ZnMgO2 [P-4m2, No. 115], -2% biaxial strain parallel to (100); PBE+rVV10L; calculated band gap: 1.8 eV; vs expt.: Mg0.5Zn0.5O (alloy): band gap = 4.5 eV (film)
Rb4MgMoN4 [I222]; r2SCAN with independent particles and HSE06's gap, at long wavelengths; long-wave birefringence by independent particles: 0.179; long-wave refractive index by independent particles: 2.08
scheelite-type silver(I) perrhenate; r2SCAN+rVV10; hole mass in the heaviest direction: 48.29 mₑ; holes' distance to the next band at their edge: 0.22 eV; electrons' least distance to the next band, among the states near their edge: 0.20 eV; holes' least distance to the next band, among the states near their edge: 0.00 eV; distance from the electrons' edge to the other spin's: 0.00 eV; distance from the holes' edge to the other spin's: 0.00 eV
GaZrSb [P4/nmm, No. 129]; r2SCAN; bulk modulus: 92 GPa